| Crystal | Space group | Method | Result |
|---|---|---|---|
| LuTlPo2 | R-3m, no. 166 | PET-MAD-S 1.6 (machine-learned potential) | cell volume V (hexagonal axes) 439.2 Å³; number of formula units Z 3 |
| CaNi4Si2 | I4/mcm, no. 140 | PBEsol | cell volume V (Z = 4) 369.8 Å³ |
| MgYLu | C2, no. 5 | PBE | cell volume V (Z = 4) 345.0 Å³ |
| Eu2PrAlO5 | Cmc21, no. 36 | PBE+U | cell volume V 585.0 Å³; number of formula units Z 4; volume per atom 16.25 Å³ |
| GaAlAs2 | R3m, no. 160 | PBEsol | cell volume V (hexagonal axes) 547.4 Å³; number of formula units Z 6 |
| trigonal SrGe2 | - | r2SCAN | cell volume V 76.11 Å³; number of atoms in the cell 3 |
| Sr2H3I | P-3m1, no. 164 | PET-OMat-S (machine-learned potential) | cell volume V (Z = 1) 120.4 Å³; volume per atom 20.07 Å³ |
| In3GaP2As2 | Cm, no. 8 | PBE | cell volume V 424.3 Å³; number of atoms in the cell 16 |
| Ba2Hg | I4/mmm, no. 139 | PBEsol | cell volume V (6 atoms) 254.8 Å³ |
| ZnSiSb2 | P4/mmm, no. 123 | PBEsol | cell volume V 82.95 Å³; number of atoms in the cell 4 |
| RbReCl6 | C2/c | r²SCAN+rVV10 | cell volume V (Z = 4) 813.8 Å³ |
| rock-salt TiN | Fm-3m, no. 225 | PBE | cell volume V (8 atoms) 76.86 Å³ |